Calculated properties

crystal  symmetry  method  result
Mg24Zn4CrV3O32  C2/m  r2SCAN+U  unit cell volume (128 atoms) 1216 Å³; volume per atom 9.500 Å³
Cu4AgBe3  P4/mmm  r²SCAN  unit cell volume (Z = 1) 86.16 Å³